According to r2SCAN meta-GGA, Ni3Ir2 (space group R-3m, No. 166) has a bulk modulus B_0 of 262 GPa. According to GGA-PBEsol, Pd4TeS (space group P-3m1) (2 + 2 superlattice) has a formation enthalpy of -0.2 eV atom⁻¹. According to r²SCAN + SOC, Ca3In2P4 (space group Pnnm) has an intrinsic S at T = 600 K (DOS scattering model) of 325 uV/K and an intrinsic S at T = 900 K (DOS scattering model) of 91 uV/K. At the HSE06 hybrid DFT level, FrInO (space group Cmce, No. 64) shows a theoretical band-gap energy (incl. SOC) of 0.00 eV. At the r2SCAN meta-GGA level, the (010) surface of Fe2C (space group Pnnm) (ending in Fe over C) shows a local magnetic moment of the topmost Fe atoms of 2.30 μ_B. According to r²SCAN+rVV10, SrMo2O5(SeO3)2 (space group P-1, No. 2) has a mean vibrational wavenumber of the Sr sublattice of 132 cm-1, a mean vibrational wavenumber of the Mo sublattice of 275 cm-1, a mean vibrational wavenumber of the Se sublattice of 260 cm-1 and a mean vibrational wavenumber of the O sublattice of 444 cm-1. At the HSE06 hybrid DFT level, NbSbO5 (space group P-1, No. 2) shows a theoretical bandgap of 4.2 eV. At the HSE06+D3 level, CH4N2Se (space group P-421m, No. 113) shows a theoretical direct gap E_g,dir of 4.709 eV and a directional harmonic mean hole mass ⟨1/m_h*⟩⁻¹ of 2.230 m_0. According to r2SCAN meta-GGA, SnP (tin monophosphide) (space group P4/mmm, No. 123) has an EFG V_zz (Sn) of -16.5 ×10²¹ V/m², an EFG asymmetry (Sn) of 0.00, an EFG V_zz (P) of 2.85 ×10²¹ V/m² and an EFG asymmetry (P) of 0.00. At the HSE06 + SOC level, n-type carriers in Ba2Si (dibarium silicide) (space group Pnma, No. 62) shows a maximum power factor divided by relaxation time at 600 K with a Seebeck coefficient magnitude of at least 100 μV/K of 6.6 ×10¹⁰ W/(m K² s) and a maximum power factor divided by relaxation time at 900 K with a Seebeck coefficient magnitude of at least 100 μV/K of 15 ×10¹⁰ W/(m K² s). According to r2SCAN meta-GGA, BaGe2 (barium digermanide) (space group P-3m1, No. 164) has a formation enthalpy of -0.6 eV atom⁻¹. According to r2SCAN meta-GGA, CuGaS2 (copper thiogallate) (space group Pmn21, No. 31) has a Pugh ratio (K/G) of 2.23, a longitudinal wave velocity of 5.35 km/s, a transverse speed of sound of 2.83 km/s, an average sound velocity of 3.17 km/s, a Debye temperature T_D of 355 K and a minimum lattice thermal conductivity of 0.87 W/(m K). As measured, CuGaS2 (I-42d) has a Debye temperature of 356 K (T to 0 K limit). According to HSE06 + SOC, guanajuatite (dibismuth triselenide) has a ratio of a-axis electrical conductivity to relaxation time at 600 K without doping of 0.00043 ×10¹⁸ per Ω m s, a ratio of a-axis electrical conductivity to relaxation time at 900 K without doping of 0.016 ×10¹⁸ per Ω m s, an undoped electrical conductivity over relaxation time along the b axis at 600 K of 0.00087 ×10¹⁸ per Ω m s, an undoped electrical conductivity over relaxation time along the b axis at 900 K of 0.036 ×10¹⁸ per Ω m s, a conductivity-to-relaxation-time ratio (undoped, c direction, 600 K) of 0.00084 ×10¹⁸ per Ω m s and a conductivity-to-relaxation-time ratio (undoped, c direction, 900 K) of 0.031 ×10¹⁸ per Ω m s. According to r²SCAN+rVV10 with HSE06 band edges, a Cr substitutional on Mo in molybdenite (moly disulfide) (space group P63/mmc, No. 194) has a zero-phonon line energy E_ZPL for capture of a hole by the defect with charge -1 of 1.10 eV, a reorganization energy for hole capture by the q = -1 defect of 0.14 eV, a mean energy of the phonons coupled to hole capture by a centre of charge -1 of 31 meV, a lower bound on the Huang–Rhys factor S for hole capture in charge state -1 of 4.6, a classical activation energy for non-radiative capture of a hole by the defect with charge -1 of 1.58 eV and a PL band maximum ħω_max for radiative capture of a VBM hole in charge state -1 of 0.95 eV. According to r2SCAN meta-GGA, InZrTaO6 (space group P-31c) has a splitting of the top two valence bands of 0.00 eV. According to HSE06 hybrid DFT, Zn6STe5 (space group P3m1, No. 156) has a theoretical bandgap of 1.5 eV. According to mBJ, BaMgPH (space group P63mc) has an electron effective mass of 0.48 m_0. At the vdW-DF-cx level, a Ti substitutional on W in D019 WCo3 (space group P63/mmc, No. 194) (1/6 substitution) (remark: doubtful: it includes the strain energy of another functional's geometry) shows a substitution energy E_sub of -1.0 eV. At the r2SCAN meta-GGA level, Ti4NiN2 (space group Cmcm) shows a lightness (L*) of 75, a CIELAB red-green coordinate a* of 3, a CIE b* of 2 and a CIELAB chroma of 3. At the GGA-PBEsol level, β-elemental tin (+0.8% biaxial strain parallel to (100)) shows a theoretical bandgap of 0.0 eV. Experiment gives unstrained Sn (I41/amd) a band gap of 0 eV (a metal, no gap). At the r2SCAN meta-GGA level, YIr3B4 (space group P63/m, No. 176) shows a Drude plasma frequency of 1.94 eV, a v_F,rms of 3.93 ×10⁵ m/s, a ρλ of 54.7 ×10⁻¹⁶ Ω m², an ω_p,min of 1.79 eV, a maximum Drude plasma frequency of 2.22 eV and a ρλ product along the best axis of 46.0 ×10⁻¹⁶ Ω m². According to r²SCAN+rVV10, C30H22Fe2N4O4 (space group P-1, No. 2) has an average N Bader charge of -1.55 e, an average H Bader charge of 0.09 e, an average Fe Bader charge of 0.82 e, an average C Bader charge of 0.25 e and an average O Bader charge of -1.22 e. According to r²SCAN+U+rVV10, MnP5O15 (space group P21/m) has an effective hole mass for density of states calculations of 14 m_0, a N_v at room temperature of 1.4e+21 cm⁻³, a ΔE to next VB (same spin) of 0.00 eV and a magnitude of the VBM offset between spin channels of 0.00 eV. At the r2SCAN meta-GGA level, SrNiC2(1 0 2) (space group Amm2, No. 38) (top layer Ni, then Sr and, on the other side, top layer 2 C, then Sr) shows an averaged surface energy E_surf of 0.94 J/m² and an average isotropic surface stress (positive = tensile) of -1.0 N/m. At the r²SCAN+rVV10 level, a F-43m SiGe (110)/Pna21 CdP2 (100) stack shows an ideal work of separation (W_sep) of 1.30 J/m², a minimum atom–atom distance between film and substrate of 2.33 Å and an interface dipole of 1.09 eV. According to r²SCAN shifted to the HSE06 gap, CsGaH2 (space group Pnma, No. 62) has a refractive index n along [100] at λ = 589 nm of 2.08, a refractive index n along [010] at λ = 589 nm of 4.52 and a n (E ∥ c, λ = 589 nm) of 2.06. According to r2SCAN meta-GGA, Hf4SnPN2 (space group P-6m2, No. 187) has a D(E_F) with spin-orbit interaction of 0.26 per eV per atom. According to r²SCAN+rVV10 and r²SCAN, cinnabar (HgS) (space group P3221) has a Frohlich constant for electrons of 1.54, an E_b (electron polaron) of 30 meV, a polaron effective mass m*_p (electron) of 0.79 m_0 and an averaged LO-phonon energy E_LO of 19 meV. According to LAK, RbCsO (space group F-43m, No. 216) has a formation enthalpy of -1.1 eV atom⁻¹. According to r2SCAN meta-GGA, Y2Rh2Al (space group Immm, No. 71) has a mean interband ε″ (800–2500 nm) of 33. At the r2SCAN meta-GGA level, SrNb8O14 (space group Pbam) (at 300 K) shows a frequency at which the normalised accumulated lattice thermal conductivity reaches 50% of 64 cm-1 and a frequency at which the normalised accumulated lattice thermal conductivity reaches 90% of 212 cm-1. At the r2SCAN meta-GGA level, NbCoGa2 (space group P4/mmm) shows a nearest-neighbour Co–Ga distance of 2.47 Å and a nearest-neighbour Nb–Ga distance of 2.83 Å.